trigonal CaBi2O6 [P-31m] / r²SCAN+rVV10 / maximum acousto-optical figure of merit n⁶p²/(ρv³) for longitudinal sound waves 8.10 10⁻¹⁵ s³/kg / largest Brillouin scattering figure of merit n⁷p²/ρv 191 10⁻⁹ m² s/kg / mean refractive index change per unit pressure 2.10 10⁻³ per GPa / highest photoelastic stress coefficient 5.79 per TPa